Calculated properties

Within PET-MAD-S 1.6+D3(BJ) (machine-learned potential), titanium(IV) oxide(B) is found to have a conventional cell volume (Z = 8) of 282.8 Å³.